{"compound": "CsCu2Mn3Te6", "space_group": "C2/m, no. 12", "method": "r²SCAN+rVV10", "magnetic moment per atom [Bohr magnetons per atom]": 1.00}